First-principles data

We ran revTPSS on Pb₄SnSe₅ (space group I4/mmm) and found that its unit cell volume is 571.7 Å³, its number of formula units Z is 2 and its volume per atom is 28.58 Å³.